* BaLu(BO3)(CO3) (space group P2_1/m): PBE unit cell volume (20 atoms) 262.8 Å³
* Ni4AgSe8 (space group F-43m): HSE06 unit cell volume 1049 Å³, number of atoms in the cell 52
* Sc3C2Cl (space group P6_3/mmc): r2SCAN+rVV10 unit cell volume (12 atoms) 178.2 Å³
* In2GaAsSb2 (space group P3m1): LDA unit cell volume (6 atoms) 176.3 Å³